First-principles data

AgFeO2 in C2/c | r²SCAN+U | root mean square displacement (RMSD) of Ag along the crystallographic a axis at 298 K: 0.082 angstrom | root mean square displacement (RMSD) of Ag along the crystallographic b axis at 298 K: 0.157 angstrom | rms vibrational amplitude of silver in the c direction at 298 K: 0.089 angstrom | root mean square displacement (RMSD) of Fe along the crystallographic a axis at 298 K: 0.085 angstrom | root mean square displacement (RMSD) of Fe along the crystallographic b axis at 298 K: 0.068 angstrom | rms vibrational amplitude of iron in the c direction at 298 K: 0.071 angstrom
Ba$_6$Sn$_7$S$_{20}$ in C2/c | r²SCAN+rVV10 | C$_{44}$: 17.8 GPa | C$_{55}$: 18.2 GPa | C$_{66}$: 19.8 GPa | C$_{15}$: -0.3 GPa | C$_{25}$: 2.7 GPa | C$_{35}$: 1.4 GPa
HfTiN$_2$ in P4/mmm | r2SCAN meta-GGA | ρλ along the worst axis: 6.59 ×10⁻¹⁶ Ω m²
Ti$_2$Ni$_9$Ge in P4/mmm | r2SCAN meta-GGA (remark: metallic, and in good metals electrons carry most of the heat) | Pugh's ductility index (B/G): 2.03 | speed of sound (longitudinal): 6.44 km s⁻¹ | transverse sound velocity: 3.51 km s⁻¹ | Debye-averaged speed of sound: 3.92 km s⁻¹ | T$_{Debye}$: 520 K | glass limit of κ$_{lat}$: 1.5 W/m·K
CaY$_6$S$_8$ in Fm$\bar{3}$m | r2SCAN meta-GGA | V$_{zz}$(Ca): 0.00 ×10²¹ V/m² | V$_{zz}$(Y): 0.87 ×10²¹ V/m² | Y quadrupolar asymmetry parameter η$_Q$: 0.16
Zn2SeS in P-4m2, holes | HSE06 + spin-orbit coupling | (S²σ/τ)_max at T = 300 K subject to abs(S) ≥ 100 μV/K: 8.1 ×10¹⁰ W/(m K² s)
BaMg$_5$As$_4$ in P$\bar{3}$m1 | r2SCAN meta-GGA | dominant Raman mode frequency: 291 cm^-1 | percentage contribution of the strongest mode to the total integrated Raman intensity: 30 | scattering efficiency of the most intense Raman band: 840 ×10⁻⁹ per cm per sr | total Raman scattering efficiency S: 2800 ×10⁻⁹ per cm per sr | average electronic dielectric constant: 8.50
Ba$_2$SeTe in Pmmn, (010) slab, d$_{slab}$ = 10.2 Å | SevenNet-l3i5+D3(BJ) (machine-learned potential) | surface energy σ: 0.38 J m-2
MgCd$_3$Ta$_2$Pd$_{18}$ in I4mm | DFT (PBEsol) | electronic density of states near the Fermi level (within about 0.4 eV): 0.708 states/eV per atom | ΔH$_{mix}$ relative to Mg$_2$TaPd$_9$ (P4/mmm) and Cd$_2$TaPd$_9$ (P4/mmm): 0.487 meV atom⁻¹
RbInBr$_6$ in P1 | HSE06 hybrid DFT | V/N: 44.9 A^3/atom
AuAlTe$_2$ in P4$_2$/m, aluminum antisite on the tellurium site ($\mathrm{Al_{Te}}$) | HSE06 hybrid DFT (remark: further charges may be stable; From another starting structure this defect rearranged the whole cell, so a lower form exists, its energies are upper limits, and its levels may be wrong) | (3+/1+) defect level above the top of the valence band: 0.15 eV | (3+/1+) defect level below the bottom of the conduction band: 2.27 eV | (1+/1-) defect level above the top of the valence band: 1.17 eV | (1+/1-) defect level below the bottom of the conduction band: 1.25 eV | (1-/2-) defect level above the top of the valence band: 2.30 eV | (1-/2-) defect level below the bottom of the conduction band: 0.12 eV
NbPd$_2$ in I4/mmm | r2SCAN meta-GGA | mean Bader basin volume V$_{Bader}$ of Nb: 13.1 Å^3 | mean Bader basin volume V$_{Bader}$ of Pd: 17.3 Å^3
h-BN in P6$_3$/mmc, magnesium–carbon complex ($\mathrm{Mg_{B}}$–$\mathrm{C_{N}}$) | HSE06 hybrid DFT (remark: C_N–Mg_B(-2) has rearranged away from the named sites) | binding energy of the complex (($\mathrm{C_{N}}$-$\mathrm{Mg_{B}}$)[2-] formed from $\mathrm{C_{N}}$[1-] + $\mathrm{Mg_{B}}$[1-], positive = bound): 0.43 eV
Ni$_3$RhIr$_2$ in Fddd | r2SCAN meta-GGA | total spin moment (SOC included): 0.79 μB per formula unit
Nb$_4$N$_5$ in I4/m, +0.75% uniaxial strain parallel to [100] | r2SCAN meta-GGA | electronic density of states near the Fermi level (within about 0.2 eV): 0.208 states/eV per atom | strain energy: 0.945 meV atom⁻¹ | uniaxial normal stress (compression negative): 3.512 GPa
CsH$_2$PO$_2$ in Pnma, P 2p3/2 level | HSE06 hybrid DFT | binding energy E$_B$ (E$_{VBM}$ = 0): 129.50 eV
GeSi in C2/m, at 600 kelvin | r2SCAN meta-GGA | lattice contribution to the thermal conductivity along a within one grain of size 100 nm: 5.0 W/m·K | lattice thermal conductivity along the b axis within a single 100 nm grain: 11 W/m·K | c-axis lattice thermal conductivity of a single 100 nm grain: 6.0 W/m·K
Sr2CeBiO6 in P21/c | r2SCAN meta-GGA | V$_{zz}$(Sr): -5.51 ×10²¹ V/m² | Sr quadrupolar asymmetry parameter η$_Q$: 0.32 | abs(C$_Q$) for Sr: 40.6 MHz | maximum strontium nuclear quadrupole resonance (NQR) frequency: 6.72 MHz | V$_{zz}$(Bi): 4.31 ×10²¹ V/m² | Bi quadrupolar asymmetry parameter η$_Q$: 0.81
YScZn10 in Pmmm | r2SCAN meta-GGA | wavelength of the dip in reflectivity: 440 nm | R at the reflectance dip: 52 %
LiTbO2 in Pnma | r2SCAN meta-GGA | C$_{11}$: 228 GPa | C$_{12}$: 74.1 GPa | C$_{13}$: 95.3 GPa | C$_{22}$: 240 GPa | C$_{23}$: 68.7 GPa | C$_{33}$: 201 GPa
La$_2$CuCoO$_6$ in R$\bar{3}$ | r²SCAN+U | formation enthalpy: -2.45 eV per atom
CoPt in Pmma | r2SCAN meta-GGA | volume-normalized absorption cross section of a small nanosphere in water (400–700 nm): 12 μm²/μm³ | volume-normalized absorption cross section of a small nanosphere in water (700–1350 nm): 3.5 μm²/μm³
CuMnVO4 in Cmcm, (010) surface | r²SCAN+U | ΔE_H* (anion site): 0.22 eV
YCrO$_3$ in C2/c | r²SCAN+U | V$_{zz}$(Y): -8.46 ×10²¹ V/m² | Y quadrupolar asymmetry parameter η$_Q$: 0.87